Calculations on SrHgS2 (R-3m, #166) with HSE06 yield a total magnetic moment per formula unit of 0.00 μB. Calculations on KMnCuAs2 (I-4m2) with r²SCAN yield a total magnetic moment per formula unit of 3.0 μB.